Calculated properties

formula  space group  method  result
Ta2Au2In  I4/mmm  PET-OMAD-S (machine-learned potential)  unit cell volume 182.4 Å³; number of formula units Z 2; volume per atom 18.24 Å³
Pt$_{26}$Nd$_{9}$B$_{10}$  I4/mmm, No. 139  r2SCAN  unit cell volume (Z = 2) 1469 Å³
Al$_{4}$SrBaO$_{8}$  P1, No. 1  GAM  unit cell volume 208.7 Å³; number of formula units Z 1
N$_{3}$SO$_{2}$F  Cc, No. 9  r²SCAN+rVV10  unit cell volume (28 atoms) 380.8 Å³
SnIn$_{2}$NiO$_{6}$  P$\bar{6}$m2, No. 187  PBEsol  unit cell volume 123.4 Å³; number of atoms in the cell 10; volume per atom 12.34 Å³
Na$_{2}$H$_{2}$SSe  Pm, No. 6  optB88-vdW  unit cell volume (6 atoms) 109.6 Å³
V$_{2}$TiHfO$_{8}$  Cmm2, No. 35  PBE  unit cell volume 262.4 Å³; number of formula units Z 2
Au$_{6}$AgBa$_{12}$  Im$\bar{3}$, No. 204  r2SCAN  unit cell volume (Z = 2) 1616 Å³